* crystal of InP grown at anion share 0.7 and a temperature of 600 °C, with magnesium doping of 10^15.5 per cm³: our DFT code (r2SCAN) log₁₀ of the hole density in cm⁻³ 15.50, log₁₀(solubility/cm⁻³) 18.73, solute supersaturation Δμ -0.798 eV
* GaSe, doped with 10^16.3 cm⁻³ Cd, grown at 575 °C with anion share 0.7: our DFT code (r2SCAN) log₁₀ of the hole density in cm⁻³ 16.19, acceptor ionization energy 0.124 eV, solute supersaturation Δμ -0.268 eV
* crystal of ZnTe grown at anion share 0.31 and a temperature of 1000 °C, with nitrogen doping of 10^16.89 per cm³: VASP (PBEsol) log₁₀ of the hole density in cm⁻³ 18.61, acceptor ionization energy 0.0447 eV, log10 of the compensating charge concentration in cm⁻³ 14.15, solute supersaturation Δμ -0.343 eV
* 4H-SiC:Ga ([Ga] = 10^17.4 cm⁻³, growth temperature 1400 °C, anion share 1): HSE06 defect energies in mass action log₁₀ of the hole density in cm⁻³ 15.86, solute supersaturation Δμ -0.391 eV
* B-doped diamond (C) with a dopant concentration of 10^20.38 cm⁻³, annealed at 575 °C after growth at 1700 °C and a hydrogen pressure of 10^−3 bar: HSE (25% exact exchange, 33% in cubic BN) defect energies in mass action (remark: hydrogen from H2 or its compound with the anion, whichever gives it the lower chemical potential) log₁₀ of the hole density in cm⁻³ 19.82, log₁₀(solubility/cm⁻³) 19.82, solute supersaturation Δμ 0.520 eV
* as-grown Si:B (B concentration 10^18.9 cm⁻³, growth at 1050 °C): HSE with exchange set by host (25% Si, 33% Ge) log₁₀ of the hole density in cm⁻³ 18.90, acceptor ionization energy 0.0283 eV, solute supersaturation Δμ -0.190 eV
* 4H-SiC, doped with 10^17.58 cm⁻³ Al, grown at 1400 °C with anion share 1 and 10^−1 bar of hydrogen, annealed at 1400 °C: HSE06 defect energies in mass action (remark: hydrogen from H2 or its compound with the anion, whichever gives it the lower chemical potential) log₁₀ of the hole density in cm⁻³ 16.77, solute supersaturation Δμ -0.953 eV
* BAs, doped with 10^18.4 cm⁻³ Be, grown at 900 °C with anion share 1: our DFT code (r2SCAN) log₁₀ of the hole density in cm⁻³ 18.27, solute supersaturation Δμ -0.503 eV
* crystal of CuI grown at anion share 0.68 and a temperature of 200 °C, with sulfur doping of 10^15.1 per cm³: VASP (PBEsol with hybrid band edges) log₁₀ of the hole density in cm⁻³ 18.51, acceptor ionization energy 0.327 eV, log10 of the compensating charge concentration in cm⁻³ 16.53, log₁₀(solubility/cm⁻³) 16.20, solute supersaturation Δμ -0.0518 eV
* crystal of GaSb grown at anion share 0.45 and a temperature of 525 °C, with cadmium doping of 10^19 per cm³: HSE (33% exact exchange) defect energies in mass action log₁₀ of the hole density in cm⁻³ 19.00, solute supersaturation Δμ -0.248 eV
* AlAs grown in a hydrogen ambient (10^−1 bar, 500 °C, anion share 0.6) with Zn at a doping level of 10^19.35 cm⁻³ and given a post-growth anneal at 400 °C: VASP (PBEsol with hybrid band edges) log₁₀ of the hole density in cm⁻³ 16.39, log10 of the compensating charge concentration in cm⁻³ 18.89, solute supersaturation Δμ 0.176 eV
* GaAs, doped with 10^19.7 cm⁻³ Zn, grown at 1000 °C with anion share 0.65: HSE (33% exact exchange) defect energies in mass action log₁₀ of the hole density in cm⁻³ 19.70, log₁₀(solubility/cm⁻³) 20.32, solute supersaturation Δμ -0.344 eV
* crystal of SnS grown at anion share 1 and a temperature of 450 °C, with sodium doping of 10^19 per cm³: VASP (PBEsol with hybrid band edges) log₁₀ of the hole density in cm⁻³ 19.22, log10 of the compensating charge concentration in cm⁻³ 12.06, solute supersaturation Δμ -0.331 eV
* crystal of CdTe grown at anion share 1 and a temperature of 450 °C, with sodium doping of 10^16.5 per cm³: VASP (PBEsol with hybrid band edges) log₁₀ of the hole density in cm⁻³ 15.28, acceptor ionization energy 0.0498 eV, log10 of the compensating charge concentration in cm⁻³ 16.17
* crystal of WS₂ grown at anion share 0.75 and a temperature of 1100 °C, with niobium doping of 10^20.6 per cm³: VASP (PBEsol) log₁₀ of the hole density in cm⁻³ 20.60, acceptor ionization energy 0.110 eV, log₁₀(solubility/cm⁻³) 20.90, solute supersaturation Δμ -0.235 eV
* CuGaSe₂:Mg ([Mg] = 10^18.7 cm⁻³, growth temperature 800 °C, anion share 1, Cu share 1): VASP (PBEsol with hybrid band edges) log₁₀ of the hole density in cm⁻³ 18.26, acceptor ionization energy 0.0408 eV, log10 of the compensating charge concentration in cm⁻³ 20.28
* CuScO2, doped with 10^20.7 cm⁻³ Mg, grown at 1100 °C with anion share 1 and copper share 0.5: HSE06 defect energies in mass-action equilibrium log₁₀ of the hole density in cm⁻³ 20.00
* ZnSe with a ZnS content of 10% and nitrogen doping of 10^16 cm⁻³, for a growth temperature of 1000 °C and an anion share of 0: VASP (PBEsol with hybrid band edges) log₁₀ of the hole density in cm⁻³ 15.31, log10 of the compensating charge concentration in cm⁻³ 15.9, solute supersaturation Δμ -0.964 eV
* GaAs–GaP alloy (10% GaP) doped with Mg to 10^18.9 cm⁻³, grown at 1000 °C, anion share 0.8 and a hydrogen partial pressure of 10^−2 bar, with a post-growth anneal at 500 °C: our DFT code (r2SCAN) log₁₀ of the hole density in cm⁻³ 18.88, log₁₀(solubility/cm⁻³) 19.96, solute supersaturation Δμ -0.504 eV
* cubic BN, doped with 10^19.5 cm⁻³ Be, grown at 1100 °C with anion share 1: our DFT code (r2SCAN) log₁₀ of the hole density in cm⁻³ 18.99, acceptor ionization energy 0.174 eV, solute supersaturation Δμ 0.542 eV
* Cu₂O grown in a hydrogen ambient (10^0 bar, 300 °C, anion share 1) with N at a doping level of 10^17.6 cm⁻³ and given a post-growth anneal at 300 °C: VASP (PBEsol with hybrid band edges) (remark: hydrogen from H2 or its compound with the anion, whichever gives it the lower chemical potential) log₁₀ of the hole density in cm⁻³ 16.86, log10 of the compensating charge concentration in cm⁻³ 17.3, solute supersaturation Δμ 1.13 eV
* GaAs with an AlAs content of 32% and magnesium doping of 10^18.85 cm⁻³, for a growth temperature of 900 °C and an anion share of 0.5: VASP (PBEsol with hybrid band edges) log₁₀ of the hole density in cm⁻³ 18.78, acceptor ionization energy 0.0323 eV, log10 of the compensating charge concentration in cm⁻³ 17.68, solute supersaturation Δμ 0.0402 eV
* crystal of MoS₂ grown at anion share 0.3 and a temperature of 400 °C, with niobium doping of 10^19.78 per cm³: HSE06 defect energies with mass action log₁₀ of the hole density in cm⁻³ 18.72, solute supersaturation Δμ 0.0799 eV
* 4H-SiC:Al ([Al] = 10^20.1 cm⁻³, growth temperature 2200 °C, anion share 1): our DFT code (r2SCAN) log₁₀ of the hole density in cm⁻³ 19.57, acceptor ionization energy 0.160 eV, solute supersaturation Δμ -0.588 eV